Calculated properties

At the MACE-MPA-0 (machine-learned potential) level, magnesium manganese arsenide (Mg$_{6}$MnAs$_{2}$) (P$\bar{6}$2m, hexagonal) (P$\bar{6}$2m-ordered, unlike-pair fraction 42%) (remark: not the ground state) shows a ΔE relative to the P$\bar{6}$2m ordered structure (50% unlike pairs) of 29.00 meV per atom.